DFT results

LaPdCuSn2 in P4/nmm by r²SCAN -> DOS at EF with SOC 0.41 per eV per atom
ReGa4 in No. 229 by r²SCAN -> DOS at EF with SOC 0.37 per eV per atom
Sr2PdAg3Sb4 in No. 115 by r2SCAN+rVV10 -> DOS at EF with SOC 0.33 per eV per atom
V12Pt3As in No. 47 by r²SCAN -> DOS at EF with SOC 1.18 per eV per atom
ordered Au2Ga0.5Al0.5 in No. 123 by r²SCAN -> DOS at EF with SOC 0.26 per eV per atom
Mn2Pt9Bi in P4/mmm by r²SCAN -> DOS at EF with SOC 0.65 per eV per atom
ScIrSb in No. 62 by r²SCAN -> DOS at EF with SOC 0.41 per eV per atom
MgIr2Al3 in No. 65 by r²SCAN -> DOS at EF with SOC 0.24 per eV per atom, SOC-corrected cohesive energy 4.91 eV/atom
MnPtSb6 in No. 12 by r2SCAN+rVV10 -> DOS at EF with SOC 0.38 per eV per atom
Co6NiPt5 in No. 71 by r²SCAN -> DOS at EF with SOC 0.69 per eV per atom, SOC-corrected cohesive energy 4.94 eV/atom
BaSn4 in Cmcm by r²SCAN -> DOS at EF with SOC 0.48 per eV per atom
Cu2ZrTe3 in No. 12 by r2SCAN+rVV10 -> DOS at EF with SOC 0.03 per eV per atom